{"formula": "orthorhombic Nb4EuSrO12", "sg": "Amm2", "xc": "DFT-r2SCAN", "magnetization M [μB/atom]": 0.38}